PBEsol run on Ti4Pt4In2BiSb (I-4), +4.5% uniaxial strain along [110] (remark: without LO-TO splitting) finished: highest phonon wavenumber at q = 0 (without LO–TO splitting) = 253 cm-1
r²SCAN run on Pd3Bi2As (Cmc21) finished: volume = 21 Å³/atom
r²SCAN run on MoIrZn2 (P4mm), 193Ir Mössbauer spectroscopy finished: isomer shift at Ir nuclei with respect to a metallic Ir absorber = 0.42 mm/s
r²SCAN+SOC run on InGaN2 (Pmc21), hole transport (remark: The undoped crystal's own electrons and holes change the coefficient by 10 μV/K or more up to 10¹⁸ per cm³ at 900 K, and the second set's often at heavier doping and lower temperature too. Those values hang on the gap, and on giving electrons and holes the same relaxation time. r2SCAN usually makes a gap too narrow. HSE06 gives these bands a gap of 1.60 eV) finished: highest power factor normalised by the relaxation time at room temperature = 10 ×10¹⁰ W/(m K² s), highest power factor normalised by the relaxation time at 600 K = 31 ×10¹⁰ W/(m K² s), highest power factor normalised by the relaxation time at 900 K = 55 ×10¹⁰ W/(m K² s)
r²SCAN run on (102)-oriented AgCd2AlS4 surface (I-42m) finished: E_surf = 0.5 J/m2
r²SCAN run on Zr4CuAu (P4/mmm) finished: average Bader volume per Zr atom = 18.4 Å^3, average Bader volume per Cu atom = 20.0 Å^3, average Bader volume per Au atom = 25.4 Å^3
LDA run on UCo3 (R-3m), +4.5% biaxial strain in the (0001) plane, other dimensions held (remark: doubtful) finished: strain-induced change in total energy = 82.38 meV per atom, mean in-plane stress (negative in compression) = 21.02 GPa
r²SCAN+rVV10 run on P63/mmc NiSb(10-10) on P42/nmc HfO2(001) (remark: this method failed a lab check: work of separation) finished: ideal work of separation (W_sep) = 0.337 J/m2
r²SCAN run on Y2GeSi (Amm2) finished: Ge–Si nearest-neighbor distance = 2.59 Å, Y–Si nearest-neighbor distance = 2.96 Å, Y–Ge nearest-neighbor distance = 2.97 Å
r²SCAN shifted to the HSE06 gap run on AcO(OH) (P21) finished: refractive index n (λ → ∞) = 1.84, electronic contribution to the dielectric constant = 3.37, refractive index at 589 nm = 1.86, zero-frequency electronic birefringence Δn(0) = 0.030, double refraction for 589 nm light = 0.031, reciprocal dispersive power = 48
PET-OMat, by classical dynamics at 300 K run on Ni5Al6O14 (C2/m), temperature: 1600 finished: coefficient of linear thermal expansion (CLTE) at room temperature from MD simulations using a universal machine-learning potential = 11.0 10⁻⁶/K
HSE06 run on cubic antiperovskite Mg3AsN finished: computed Eg^dir = 2.31 eV, computed band gap with SOC = 2.23 eV